{"compound": "LaPaIr2", "space_group": "Pmmn", "method": "r²SCAN", "unit cell volume (8 atoms) [Å³]": 182.2}
{"compound": "CrBiTe2", "space_group": "R-3m", "method": "GGA-PBEsol", "conventional cell volume (hexagonal axes, 12 atoms) [Å³]": 338.5}
{"compound": "La5TiSe4", "space_group": "I4/m", "method": "HSE", "unit cell volume (Z = 2) [Å³]": 590.1}
{"compound": "CsZnBi", "space_group": "P6_3/mmc", "method": "r²SCAN+rVV10", "cell volume V (Z = 2) [Å³]": 229.1}
{"compound": "ZrTa2Ti3Sn3", "space_group": "Amm2", "method": "optB88-vdW", "unit cell volume (Z = 2) [Å³]": 354.0, "volume per atom [Å³]": 19.66}
{"compound": "Ti4GaSiC2", "space_group": "P-6m2", "method": "GGA-PBEsol", "cell volume V [Å³]": 103.7, "number of atoms in the cell": 8}
{"compound": "La2Sc", "space_group": "Cmcm", "method": "rev-vdW-DF2", "unit cell volume (12 atoms) [Å³]": 396.7}
{"compound": "PdNiGeSi", "space_group": "Pm", "method": "GGA-PBEsol", "conventional cell volume (Z = 2) [Å³]": 110.5}
{"compound": "HfTa2NbC4", "space_group": "Pmm2", "method": "r²SCAN+SOC", "cell volume V [Å³]": 91.44, "number of formula units Z": 1}
{"compound": "In4Hf3O12", "space_group": "R3", "method": "GGA-PBE", "unit-cell volume (hexagonal axes) [Å³]": 717.1, "number of atoms in the cell": 57}
{"compound": "MgIn2Sn", "space_group": "Cmmm", "method": "r²SCAN", "conventional cell volume (8 atoms) [Å³]": 199.2}
{"compound": "Ti3TaOs5Ge", "space_group": "P21/m", "method": "r²SCAN", "volume of the conventional unit cell [Å³]": 293.8, "number of formula units Z": 2}
{"compound": "TiCo2Mn", "space_group": "Fm-3m", "method": "LDA", "unit cell volume (16 atoms) [Å³]": 182.9, "volume per atom [Å³]": 11.43}
{"compound": "Y3RuSi3", "space_group": "C2/m", "method": "r²SCAN", "volume of the unit cell [Å³]": 569.0, "number of formula units Z": 4}
{"compound": "MnPd8", "space_group": "I4/mmm", "method": "PET-OMat-S (machine-learned potential)", "conventional cell volume [Å³]": 272.8, "number of atoms in the cell": 18, "volume per atom [Å³]": 15.16}
{"compound": "rock-salt LaSe", "space_group": "Fm-3m", "method": "r²SCAN+rVV10", "unit-cell volume (Z = 4) [Å³]": 224.8, "volume per atom [Å³]": 28.10}
{"compound": "Ti2TaFe3", "space_group": "P4/mmm", "method": "r²SCAN", "volume of the conventional unit cell [Å³]": 81.18, "number of formula units Z": 1}
{"compound": "CaZn2As2", "space_group": "P-3m1", "method": "PET-MAD-S 1.6 (machine-learned potential)", "volume of the unit cell [Å³]": 104.2, "number of formula units Z": 1, "volume per atom [Å³]": 20.84}
{"compound": "CsCl-type FeRh", "method": "PET-OMat-S (machine-learned potential)", "unit cell volume (Z = 1) [Å³]": 27.07, "volume per atom [Å³]": 13.53}
{"compound": "MgCdSTe", "space_group": "R3m", "method": "GGA-PBEsol", "cell volume (hexagonal axes) [Å³]": 339.8, "number of formula units Z": 3}
{"compound": "Mg2TiO4", "space_group": "I-42d", "method": "SevenNet-l3i5 (machine-learned potential)", "conventional cell volume (Z = 4) [Å³]": 365.0}
{"compound": "MgNi2Sn", "space_group": "Fm-3m", "method": "GGA-PBEsol", "unit cell volume (Z = 4) [Å³]": 226.1}
{"compound": "Ti3PtSi4", "space_group": "Pm", "method": "PET-OMat-S (machine-learned potential)", "volume of the conventional unit cell (8 atoms) [Å³]": 119.8}
{"compound": "ZrZn3", "space_group": "Pm-3m", "method": "r²SCAN", "volume of the conventional unit cell [Å³]": 65.64, "number of atoms in the cell": 4, "volume per atom [Å³]": 16.41}